DFT results

crystal	space group	theory	remark	magnetic moment [μB/formula unit]
orthorhombic La1 Ni5 P1 Si2	Cmcm	r2SCAN	-	0.00
orthorhombic hafnium manganese germanide HfMn4Ge6	Fmm2	r2SCAN	-	0.00
monoclinic strontium vanadium oxide Sr2VO3	C2/m	rMS-RPBEl	-	0.00
CuSc4Ta7O24	P2	HSE06	-	0.00
trigonal zirconium indium boride ZrInB	P-3m1	r²SCAN+rVV10	-	0.00
MnCo2Al4	P4/mmm	MVS	not the ground state	3.27
rhombohedral vanadium aluminum oxide VAlO3	R-3	vdW-DF2	other calculations of this phase find no net moment	2.0
monoclinic cesium monoantimonide (CsSb)	P21/c	r²SCAN+rVV10	-	0.00
rhombohedral thorium platinum germanide ThPt5Ge	R-3m	r2SCAN	-	0.00
orthorhombic intermetallic ZrTiCo11	Imm2	r2SCAN	-	17.63
orthorhombic Ba4 S11 Sb4	Pnnm	r²SCAN+rVV10	-	0.00
trigonal N2 Se1 Th1 Zr1	P3m1	r2SCAN	-	0.00
Co6AlAgCu6	Pm	PBEsol	another spin order may be lower	9.64
Sc4Cr5MoO24	P1	r²SCAN+rVV10	-	0.00
trigonal titanium dibromide (TiBr2)	P-3m1	LDA	-	0.07
Rb2ZnV2O7	Cc	r2SCAN	-	0.00